First-principles data

knorringite (Mg$_3$Cr$_2$Si$_3$O$_{12}$), absolute temperature 300 K by r²SCAN+U -> 50% quantile of the κ$_L$-weighted phonon frequency distribution for a 100 nm grain size 116 cm^-1, 90% quantile of the κ$_L$-weighted phonon frequency distribution for a 100 nm grain size 455 cm^-1
brucite-type nickel dihydroxide by r²SCAN+U+rVV10 -> magnetic moment per atom 0.00 Bohr magnetons per atom
(01$\bar{1}$2) Mo$_5$O$_{12}$ surface [R$\bar{3}$c], on: cation by r²SCAN+U -> E$_{ad}$ of CO on a metal(loid) cation -1.09 eV, E$_{ad}$ of H$_2$O on a metal(loid) cation -1.50 eV, ΔΔE_ads(CO − H$_2$O) at a metal/metalloid ion site 0.41 eV
Sc$_3$TlB [Pm$\bar{3}$m] by PBEsol+SOC -> ħω_max 65 meV
dipotassium dodecafluorododecaborate (K$_2$B$_{12}$F$_{12}$) [C2/c] by r²SCAN -> elastic tensor component C$_{44}$ 5.7 GPa, elastic tensor component C$_{55}$ 8.8 GPa, elastic tensor component C$_{66}$ 8.8 GPa, elastic tensor component C$_{15}$ -3.4 GPa, elastic tensor component C$_{25}$ -2.1 GPa, elastic tensor component C$_{35}$ -5.1 GPa
Fe6CoGe [R-3m] by r²SCAN -> d ln μ/d ln V of the magnetic moment μ 0.61, K 170 GPa
Mg2NiNb2O8 [C2/c], at 300 K by r²SCAN+U -> κ$_L$ along a 5.3 W/(m·K), κ$_{lat}$ (b axis) 5.5 W/(m·K), LTC along the c-axis 6.9 W/(m·K)
AgHgGa2O4 [P-6m2] by SevenNet-l3i5 (machine-learned potential) -> elastic modulus C$_{44}$ 11.92 GPa, highest Γ-point phonon frequency of the simulation cell 641.1 cm^-1, Poisson's ratio (Voigt–Reuss–Hill average) 0.358